First-principles data

compound	symmetry	case	method	remark	average outward relaxation of the first-neighbor shell around the defect [Å]	maximum host-atom displacement Δr_max [Å]
Ag4GaSn	C2/m	neutral Ag vacancy (next to 7 Ag, 1 Ga and 4 Sn), 24-atom cell	r²SCAN	-	-0.056	0.247
TiMo7	P4/mmm	neutral Mo vacancy (site 4 of 4), 32-atom cell	r²SCAN	-	-0.034	0.089
Na3MoO3F3	R3	neutral F vacancy, 30-atom cell	HSE06	-	0.131	0.214
Pt4Pd3	Immm	neutral Pd vacancy (next to 2 Pd and 10 Pt), 35-atom cell	r²SCAN	-	-0.059	0.112
hexagonal PdMoP2	P6_3/mmc	neutral P-on-Pd antisite defect (PPd), 32-site supercell	r²SCAN	-	-0.039	0.065
tetragonal TiAu2Sn	P4/mmm	neutral Ti-on-Au antisite defect (TiAu), 32-site supercell	r²SCAN	-	-0.023	0.070
tetragonal La2RhAgBi4	P-4m2	neutral Bi vacancy (VBi) (site 1 of 3), 32-site supercell	r²SCAN	doubtful: the cell's symmetry or starting geometry may have kept it from a lower structure	0.004	0.052
VGeO4	I-4	neutral Ge vacancy, 30-atom cell	r²SCAN	-	0.297	0.372
trigonal Nb2Sn2S7Se	P3m1	neutral S-on-Sn antisite defect (SSn) (site 2 of 2), 36-site supercell	r2SCAN+D3(BJ)	-	-0.106	0.114
tetragonal ZrFe4P2	P4_2/mnm	neutral Fe-on-Zr antisite defect (FeZr), 28-site supercell	r²SCAN	-	-0.013	0.034
cubic ScAu2Al	Fm-3m	neutral Au vacancy (VAu), 32-site supercell	r²SCAN	-	-0.036	0.104
orthorhombic Ta2WVS8	Pmm2	neutral Ta vacancy (Vac_Ta) (site 2 of 2), 24-site supercell	rVV10	-	-0.071	0.509
rhombohedral In4AlPSb4	R3m	neutral P-on-In antisite defect (PIn) (site 2 of 4), 30-site supercell	r²SCAN	-	-0.096	0.305
tetragonal CeCr2CSi2	P4/mmm	neutral Ce vacancy (VCe), 24-site supercell	PBEsol	-	-0.018	0.071
orthorhombic Nb8RuAl3C4	Imm2	neutral C vacancy (VC) (site 2 of 2), 32-site supercell	r²SCAN	-	0.006	0.096
tetragonal MnCo2Sn	P4/mmm	neutral Co-on-Sn antisite defect (CoSn), 32-site supercell	r²SCAN	-	-0.065	0.112